Calculated properties

Mn8Ga (space group I4/mmm) | GAM (remark: doubtful: a missing or small moment may come from starting with too little spin, or none) | volume: 11.0 Å3/atom
Y₃Pt₃Zn (space group Cmcm, No. 63) | r2SCAN meta-GGA | width of the energy range where the principal components of Re ε differ in sign: 0.00 eV | mean interband ε″ (800–2500 nm): 43
NaCl-type thulium monobismuthide | r²SCAN+rVV10 | ε″ (interband, 3 eV): 13 | ε″ (interband, 5 eV): 11
CoGa₂TiO₆ (space group R3, No. 146) | r²SCAN+U | absolute value of the nuclear quadrupole coupling constant of titanium: 16.5 MHz | maximum titanium nuclear quadrupole resonance (NQR) frequency: 3.54 MHz
RbSmO₂ (space group R3̄m, No. 166), O vacancy (V(O)) | HSE06 hybrid DFT (remark: further charges may be stable; 4f levels left out) | (2+/+) thermodynamic transition level above the valence band edge: 2.76 eV | (2+/+) thermodynamic transition level below the conduction band edge: 2.17 eV | (+/0) thermodynamic transition level above the valence band edge: 4.17 eV | (+/0) thermodynamic transition level below the conduction band edge: 0.76 eV
Cs₂Ru₂OF₁₀ (space group P2/c, No. 13) | r2SCAN meta-GGA | energy above the hull (EAH): 0.0 meV per atom | cohesive energy per atom: 4.04 eV atom⁻¹ | D_calc: 4.31 g cm⁻³
Cs₂RbCo(CN)₆ (space group P2₁/c, No. 14) | r²SCAN shifted to the HSE06 gap | direct absorption onset at α = 1 μm⁻¹: 6.98 eV | calculated absorption onset relative to the band gap: 0.06 eV | direct absorption onset at α = 10 μm⁻¹: 7.79 eV | direct optical absorption coefficient α at λ = 589 nm: 0.00 per μm | ideal solar conversion efficiency of a 0.5 micron thick PV cell without phonon-assisted absorption: 0.0 %
Ca₃SbP (space group P2₁/c, No. 14) | r²SCAN+rVV10 | calculated VBM–CBM gap: 1.51 eV
X2-lutetium orthosilicate, conduction electrons | r²SCAN + spin-orbit coupling | S at carrier concentration 1e+18 cm⁻³ and T = 600 K: -488 μV K⁻¹ | S at carrier concentration 1e+19 cm⁻³ and T = 600 K: -292 μV K⁻¹ | S at carrier concentration 1e+20 cm⁻³ and T = 600 K: -120 μV K⁻¹
Sr₂AgWO₆ (space group C2/m, No. 12) | HSE06 hybrid DFT | largest unsigned sphere-projected magnetic moment among silver sites: 0.50 Bohr magnetons
ordered InAs₀.₂₅P₀.₂₅Sb₀.₅ (space group Cm, No. 8), +3.6% [010]/[100] shear strain | r²SCAN+SOC (remark: doubtful: the gap is so narrow that the bands may be crossed or inverted) | calculated VBM–CBM gap: 0.02 eV
Al₂SiTe (space group I4̄2d, No. 122), p-type conduction | HSE06 + spin-orbit coupling | S at carrier concentration 1e+18 cm⁻³ and T = 900 K: 668 μV K⁻¹ | S at carrier concentration 1e+19 cm⁻³ and T = 900 K: 471 μV K⁻¹ | S at carrier concentration 1e+20 cm⁻³ and T = 900 K: 282 μV K⁻¹ | S at carrier concentration 1e+21 cm⁻³ and T = 900 K: 125 μV K⁻¹